Q: What does PBE give for Mg2SnGeO6 in R3?
A: The formation energy is -2.1 eV/atom.

Q: What does PBEsol give for ZrW3N4 in C2/m?
A: The lowest optical phonon at the zone centre (negative if imaginary) is -67.66 cm⁻¹.